The (10-1) surface of YSeF (space group P21/m) (ending in Se over Y (out of YSe) and Se and, on the other side, ending in Se (out of YSe) over F) was studied in r2SCAN, where its averaged surface energy E_surf equals 0.64 J/m2, its E − E_VBM of occupied surface states equals 0.52 eV and its mean tensile surface stress averaged over in-plane directions equals 0.9 N/m.
A (001) slab of Ca4ScZn5 (space group P4/mmm, #123) (Ca-terminated, with Zn, Ca, Zn, Ca and Zn beneath and, on the other side, Zn-terminated, with Ca and Zn beneath) was studied in r2SCAN, where its averaged surface energy E_surf equals 0.98 J/m2 and its mean tensile surface stress averaged over in-plane directions equals 0.5 N/m.